Calculated properties

According to DFT (LDA), trigonal CrTiAs2 (chromium titanium arsenide) (space group P-3m1) (remark: doubtful: it includes the strain energy of another functional's geometry) has a formation energy of -0.5 eV per atom. According to DFT-r2SCAN, orthorhombic BaAg2S2 (barium silver sulfide) (space group Pnma) has a formation energy of -1.1 eV per atom.